DFT results

orthorhombic Cs$_2$Zn$_3$S$_4$ (Ibam, orthorhombic)
functional: r2SCAN+rVV10
E_above_hull: 0.0 meV atom⁻¹
E$_{coh}$ per atom: 3.29 eV/atom
crystallographic density D$_x$: 4.34 g/cm³
experiment: density 4.22 g/cm³ (Cs2Mn3S4 type, directly measured density)

monoclinic BiInGeO$_5$ (C2/c, monoclinic)
functional: r2SCAN
E_above_hull: 50 meV atom⁻¹
E$_{coh}$ per atom: 4.50 eV/atom
crystallographic density D$_x$: 7.31 g/cm³
formation enthalpy with spin-orbit coupling: -1.588 eV/atom

monoclinic Ba$_3$In$_2$Sb$_4$ (C2/c, monoclinic)
functional: r2SCAN+rVV10
E_above_hull: 13 meV atom⁻¹
E$_{coh}$ per atom: 3.50 eV/atom
crystallographic density D$_x$: 5.47 g/cm³
formation enthalpy with spin-orbit coupling: -0.935 eV/atom

Mg2RuH4 (Cmcm)
functional: r2SCAN
E_above_hull: 0.0 meV atom⁻¹
E$_{coh}$ per atom: 3.12 eV/atom
crystallographic density D$_x$: 3.66 g/cm³

triclinic PtSeBr$_2$ (P$\bar{1}$, triclinic)
functional: r2SCAN+rVV10
E_above_hull: 59 meV atom⁻¹
E$_{coh}$ per atom: 3.25 eV/atom
crystallographic density D$_x$: 7.04 g/cm³
formation enthalpy with spin-orbit coupling: -0.286 eV/atom

Cs4AgAuO (P21/m)
functional: r2SCAN
E_above_hull: 93 meV atom⁻¹
E$_{coh}$ per atom: 2.22 eV/atom
crystallographic density D$_x$: 4.47 g/cm³
formation enthalpy with spin-orbit coupling: -0.503 eV/atom

monoclinic Ca$_3$MgBr$_2$Cl$_6$ (C2/m, monoclinic)
functional: r2SCAN+rVV10
E_above_hull: 37 meV atom⁻¹
E$_{coh}$ per atom: 4.11 eV/atom
crystallographic density D$_x$: 2.64 g/cm³

tetragonal Na$_2$TiWO$_6$ (P4mm, tetragonal)
functional: r2SCAN
E_above_hull: 38 meV atom⁻¹
E$_{coh}$ per atom: 5.78 eV/atom
crystallographic density D$_x$: 5.33 g/cm³
formation enthalpy with spin-orbit coupling: -2.592 eV/atom

tetragonal CrV$_2$O$_4$ (I4$_1$/a, tetragonal)
functional: r2SCAN+U
E_above_hull: 94 meV atom⁻¹
crystallographic density D$_x$: 4.85 g/cm³

orthorhombic K$_2$TlNpO$_5$ (Immm, orthorhombic)
functional: r2SCAN
E_above_hull: 98 meV atom⁻¹
E$_{coh}$ per atom: 4.67 eV/atom
crystallographic density D$_x$: 6.00 g/cm³
formation enthalpy with spin-orbit coupling: -2.205 eV/atom

KAtF2 (R-3m)
functional: r2SCAN
E_above_hull: 98 meV atom⁻¹
crystallographic density D$_x$: 4.44 g/cm³
formation enthalpy with spin-orbit coupling: -2.045 eV/atom

rhombohedral Rb$_3$Y$_3$PuS$_8$ (R$\bar{3}$m, rhombohedral)
functional: r2SCAN+rVV10
E_above_hull: 16 meV atom⁻¹
E$_{coh}$ per atom: 5.02 eV/atom
crystallographic density D$_x$: 3.95 g/cm³
formation enthalpy with spin-orbit coupling: -2.102 eV/atom